Al2 As2 Ca1 (R3̄m, #166) by r2SCAN -> C_V,m at 50 K 27.0 J/(mol K), C_V,m at 100 K 67.0 J/(mol K), C_V,m at 200 K 102.5 J/(mol K), C_V,m at 298 K 113.5 J/(mol K), C_V,m at 600 K 122.0 J/(mol K), C_V,m at 1000 K 123.5 J/(mol K)
Cr1 Mg1 O4 (Cmcm, #63) by r2SCAN -> C_V,m at 50 K 12.0 J/(mol K), C_V,m at 100 K 40.8 J/(mol K), C_V,m at 200 K 82.8 J/(mol K), C_V,m at 298 K 105.0 J/(mol K), C_V,m at 600 K 133.2 J/(mol K), C_V,m at 1000 K 142.8 J/(mol K)
Cl7 Mo2 O2 Tl1 (Pmmn, #59) by r²SCAN+U+rVV10 -> C_V,m at 50 K 103 J/(mol K), C_V,m at 100 K 178 J/(mol K), C_V,m at 200 K 244 J/(mol K), C_V,m at 298 K 265 J/(mol K), C_V,m at 600 K 288 J/(mol K), C_V,m at 1000 K 295 J/(mol K)
Ba3 F2 O5 Sc2 (I4/mmm, #139) by r2SCAN -> C_V,m at 50 K 62 J/(mol K), C_V,m at 100 K 139 J/(mol K), C_V,m at 200 K 222 J/(mol K), C_V,m at 298 K 256 J/(mol K), C_V,m at 600 K 287 J/(mol K), C_V,m at 1000 K 294 J/(mol K)
Ga1 Ir1 O6 Y1 (P3̄1c, #163) by r2SCAN -> C_V,m at 50 K 25.2 J/(mol K), C_V,m at 100 K 67.5 J/(mol K), C_V,m at 200 K 132.3 J/(mol K), C_V,m at 298 K 169.2 J/(mol K), C_V,m at 600 K 207.0 J/(mol K), C_V,m at 1000 K 217.8 J/(mol K)
Hf2MoO6 (P-1) by r²SCAN+U -> C_V,m at 50 K 20.7 J/(mol K), C_V,m at 100 K 61.2 J/(mol K), C_V,m at 200 K 129.6 J/(mol K), C_V,m at 298 K 168.3 J/(mol K), C_V,m at 600 K 207.0 J/(mol K), C_V,m at 1000 K 217.8 J/(mol K)
Hg1 Mg1 Se2 (Pmn2₁, #31) by r²SCAN+rVV10 -> C_V,m at 50 K 41.2 J/(mol K), C_V,m at 100 K 68.4 J/(mol K), C_V,m at 200 K 88.8 J/(mol K), C_V,m at 298 K 94.4 J/(mol K), C_V,m at 600 K 98.4 J/(mol K), C_V,m at 1000 K 99.2 J/(mol K)
Al7 N8 Y1 (Cm, #8) by r2SCAN -> C_V,m at 50 K 13 J/(mol K), C_V,m at 100 K 59 J/(mol K), C_V,m at 200 K 171 J/(mol K), C_V,m at 298 K 254 J/(mol K), C_V,m at 600 K 352 J/(mol K), C_V,m at 1000 K 381 J/(mol K)